formula  symmetry  functional  result
PdPt5Zn2  Pbam  r²SCAN  bare conduction-electron plasma energy E_p 5.36 eV; smallest principal Drude plasma energy ħω_p 5.12 eV; plasmonic quality factor −ε_1/ε_2 at 633 nm 0.32; solar absorptance of an opaque sample 30 %; visible light transmittance of a 10 nm film 18 %; energy width ΔE of the hyperbolic window 0.00 eV
TiSnS2  P63/mmc  r²SCAN  bare conduction-electron plasma energy E_p 4.30 eV; smallest principal Drude plasma energy ħω_p 2.14 eV; lowest plasmon energy 7.64 eV; solar absorptance of an opaque sample 48 %; energy width ΔE of the hyperbolic window 0.06 eV